Computed values

Na(O₂)₂ (C2/m, monoclinic) by r2SCAN => formation enthalpy -0.54 eV/atom